DFT results

DFT-r2SCAN run on L12 CrNi3 finished: site moments (Cr) = 2.56 μB, site moments (Ni) = -0.18 μB
DFT-r2SCAN run on GdVB4 (space group Pbam) finished: site moments (Gd) = 6.96 μB, site moments (V) = -0.10 μB
DFT-r2SCAN run on CoNi2Pd3 (space group Pmmn) finished: site moments (Co) = 2.22 μB, site moments (Ni) = 0.99 μB
DFT-r2SCAN run on YFeRuB2 (space group I-4m2) finished: site moments (Y) = -0.06 μB, site moments (Fe) = 2.20 μB, site moments (Ru) = 0.15 μB, site moments (B) = -0.08 μB
r2SCAN+rVV10 run on K3Y2PuSe6 (space group C2/m) finished: site moments (Pu) = 4.82 μB
DFT-r2SCAN run on EuScSi2O7 (space group C2) finished: site moments (Eu) = 5.93 μB
DFT-r2SCAN run on Cs5Sr (space group Cmmm) finished: site moments (Sr) = 0.05 μB
r2SCAN+U run on NiMn7(PO4)12 (space group P1) finished: site moments (Ni) = 1.03 μB
DFT-r2SCAN run on LaYAgSn (space group F-43m) finished: site moments (La) = 0.21 μB, site moments (Y) = 0.26 μB, site moments (Ag) = 0.06 μB, site moments (Sn) = -0.07 μB
r2SCAN+U run on Mn5V(PO4)6 (space group P1) finished: site moments (V) = -0.83 μB
r2SCAN+U run on NaCuMnCl6 (space group P312) finished: site moments (Cu) = -0.76 μB, site moments (Mn) = 4.33 μB, site moments (Cl) = -0.12 μB
r2SCAN+U run on La2NiAlO6 (space group C2/m) finished: site moments (Ni) = 1.03 μB
r2SCAN+U run on Cu2F3 (space group Imm2) finished: site moments (Cu) = 0.42 μB
r2SCAN+U run on Y2CoO5 (space group Pnma) finished: site moments (Co) = 2.35 μB
r2SCAN+U run on BiMnRhO6 (space group P4_2nm) finished: site moments (Mn) = 3.00 μB, site moments (Rh) = -0.19 μB
r2SCAN+rVV10 run on KCeBr4 (space group C2/m) finished: site moments (Ce) = 1.01 μB
DFT-r2SCAN run on HgCr5Se8 (space group C2/m) finished: site moments (Hg) = -0.10 μB
DFT-r2SCAN run on CmPtP (space group P-6m2) finished: site moments (Cm) = 6.88 μB, site moments (P) = -0.04 μB
DFT-r2SCAN run on EuMgGe (space group Pnma) finished: site moments (Eu) = 6.84 μB, site moments (Ge) = -0.10 μB
DFT-r2SCAN run on VNiPd4 (space group C2/m) finished: site moments (V) = 1.74 μB, site moments (Ni) = -0.71 μB
DFT-r2SCAN run on Ni4PtSn (space group P6/mmm) finished: site moments (Ni) = 0.56 μB, site moments (Pt) = 0.13 μB
r2SCAN+rVV10 run on Ba2MnGaSe5 (space group Cmc2_1) finished: site moments (Mn) = 3.91 μB
DFT-r2SCAN run on BaCa2MgPd (space group P4/mmm) finished: site moments (Ba) = 0.20 μB, site moments (Pd) = 0.08 μB
DFT-r2SCAN run on Ti4MoCo5 (space group P4/mmm) finished: site moments (Mo) = 0.53 μB
DFT-r2SCAN run on Zr3Fe8Ga (space group R3m) finished: site moments (Ga) = -0.10 μB
r2SCAN+U run on Cs3Ag2PuBr9 (space group P-3m1) finished: site moments (Ag) = -0.14 μB, site moments (Pu) = 4.57 μB
r2SCAN+U run on Mg2MnSnO6 (space group R3) finished: site moments (Mn) = 2.67 μB
DFT-r2SCAN run on Cr4GaGeC2 (space group P-6m2) finished: site moments (Ga) = 0.09 μB, site moments (Ge) = -0.09 μB
DFT-r2SCAN run on Cr2RuIr5 (space group Amm2) finished: site moments (Ru) = -0.72 μB
r2SCAN+rVV10 run on Ag3ReI2Br6 (space group C2/m) finished: site moments (Re) = 1.65 μB, site moments (I) = -0.06 μB
DFT-r2SCAN run on TiW3Fe8 (space group P3m1) finished: site moments (Ti) = -0.40 μB
r2SCAN+rVV10 run on Cs6NbP4 (space group P63mc) finished: site moments (Nb) = -0.08 μB